- TaRuSb (space group F-43m): r2SCAN maximum longitudinal piezoelectric stress coefficient 1.33 C m⁻², d33,max 8.4 pC/N, largest g33 over all crystal orientations 30.0 mV m/N, maximum shear-mode piezoelectric charge coefficient 14.5 pC/N, hydrostatic piezoelectric coefficient dh 0.0 pC/N, maximum thickness-extensional electromechanical coupling k_t² 2.2 %